Computed values

- Mn$_{2}$FeGe (#216): DFT (r2SCAN) (remark: doubtful: the average over energy may be far from the value at the Fermi level itself, and can even change the other way) DOS spin polarization near E$_{F}$ -12.91 %
- AlInAs$_{2}$(112) [zincblende (110)] with a ScPt(110) overlayer: r²SCAN+rVV10 with HSE06 band edges (remark: this method failed a lab check: a barrier's change between two metals on one substrate) barrier height Φ$_{Bn}$ 0.31 eV, barrier height Φ$_{Bp}$ 1.09 eV